Calculated properties

| Formula | Space group | Functional | Remark | Result |
|---|---|---|---|---|
| Li2MgSe4Si | Pna21 | r²SCAN+rVV10 | - | unit-cell volume 751.4 Å³; number of atoms in the cell 32 |
| niobium monoselenide (NbSe) | P4/nmm | LAK | - | unit-cell volume 87.54 Å³; number of atoms in the cell 4 |
| NiMoO3 (nickel molybdenum oxide) | P-1 | r²SCAN+U | - | unit-cell volume 107.7 Å³; number of formula units Z 2 |
| AsClF4Fr2O | I4mm | PET-MAD-S 1.6 (machine-learned potential) | - | unit-cell volume (18 atoms) 405.2 Å³ |
| cesium cadmium chloride (CsCdCl3) | P63/mmc | DFT-r2SCAN | - | unit-cell volume (10 atoms) 307.5 Å³ |
| Sc-Zr-Nb-Au compound ScZr2NbAu2 | P4/mmm | DFT-r2SCAN | - | unit-cell volume 119.0 Å³; number of atoms in the cell 6; volume per atom 19.84 Å³ |
| B2 zirconium cobalt | Pm-3m | PBE0 | - | unit-cell volume (Z = 1) 34.12 Å³ |
| KTh2Te6 (potassium thorium telluride) | I4/mmm | vdW-DF-cx | - | unit-cell volume (18 atoms) 589.9 Å³ |
| vanadium monosulfide (VS) | Cm | HSE12s | doubtful: a missing or small moment may come from starting with too little spin, or none | unit-cell volume (8 atoms) 107.6 Å³ |
| AlB2As2Sb | P3m1 | DFT-r2SCAN | - | unit-cell volume (Z = 1) 109.7 Å³ |
| PbGe3Te4 | Cm | DFT-PBEsol | - | unit-cell volume 453.0 Å³; number of atoms in the cell 16; volume per atom 28.31 Å³ |
| LaMnTi2O6 (lanthanum manganese titanium oxide) | P42/nmc | DFT-r2SCAN | - | unit-cell volume 456.0 Å³; number of formula units Z 4 |